Calculated properties

| crystal | symmetry | method | volume of the conventional unit cell [Å³] | number of formula units Z |
|---|---|---|---|---|
| Ba2SrZnS4 | Cmmm | PET-OMat-S (machine-learned potential) | 474.3 | 2 |